SnIr2Se2S [Pm], element: Sn by a learned potential, harmonic, on a structure that the potential relaxed and DFT didn't => zero-point energy by a learned potential 36.5 meV per atom, vibrational entropy at 298 K by a learned potential 179.4 J/(mol K), mean frequency of Sn's vibrations by a learned potential 163 cm⁻¹, root-mean-square displacement of Sn along one axis at 298 K by a learned potential 0.066 Å